Simulation summary

DFT-r2SCAN predicts that trigonal Ge2TeO6 (P-31m, No. 162) has an atomic volume of 10.9 Å^3/atom.
r²SCAN + spin-orbit coupling predicts that tetragonal FePd2Pt (P4/mmm, No. 123) has a magnetic hardness parameter κ of 1.72, a theoretical maximum energy product of 170 kJ/m³ and a magnetic polarization J (spin only) of 0.93 T.